We ran r2SCAN+rVV10 on NiRh3Se8 (space group No. 12) and found that its L* value is 76, its color coordinate a* is -1, its b* is 0.00 and its CIELAB chroma C* is 1.
When B4CeCo4 (space group No. 137) is calculated with DFT-r2SCAN, the L* value is 79, the color coordinate a* is 0.00, the b* is 2 and the CIELAB chroma C* is 2.
We ran DFT-r2SCAN on AgGaSn (space group No. 8) and found that its L* value is 91, its color coordinate a* is 0.00, its b* is 0.00 and its CIELAB chroma C* is 0.00.
We ran DFT-r2SCAN on Sc6As2Te3Se (space group C2/m) and found that its L* value is 60, its color coordinate a* is 0.00, its b* is 0.00 and its CIELAB chroma C* is 0.00.
When MgS4Y8 (space group No. 87) is calculated with r2SCAN+rVV10, the L* value is 71, the color coordinate a* is 1, the b* is 4 and the CIELAB chroma C* is 4.
When Ru2ScSn (space group No. 225) is calculated with DFT-r2SCAN, the L* value is 75, the color coordinate a* is -1, the b* is 12 and the CIELAB chroma C* is 12.
We ran DFT-r2SCAN on primitive tetragonal B4Rh4Y and found that its L* value is 77, its color coordinate a* is 3, its b* is -2 and its CIELAB chroma C* is 3.
When Sc3Ni4Si4 (space group Immm) is calculated with DFT-r2SCAN, the L* value is 76, the b* is 3 and the CIELAB chroma C* is 4.